Computed values

Mo4P3Te2 [P6_3/mmc]
functional: r2SCAN+D4
magnetic moment per atom: 0.00 μ_B/atom

IrSn2Te [P-3m1]
functional: r2SCAN+rVV10
magnetic moment per atom: 0.00 μ_B/atom